| Compound | Symmetry | System | Theory | Result |
|---|---|---|---|---|
| ScRh2Si | Cmcm | - | DFT (r2SCAN) | shear modulus of elasticity 77.3 GPa; Young modulus 203 GPa; Poisson's ratio (μ) 0.31; theoretical density 7.77 g/cc; bulk modulus B 176 GPa; elastic anisotropy (universal index) 0.32 |
| orthorhombic Rb2Mg5As4 | Cmcm, no. 63 | Ba(Rb) center, in the growth that favours it most | r2SCAN+rVV10 with HSE06 band edges | formation energy E_f of the defect with charge +1 for a Fermi level at the top of the valence band -0.92 eV; formation energy E_f of the defect with charge 0 for a Fermi level at the top of the valence band 1.16 eV |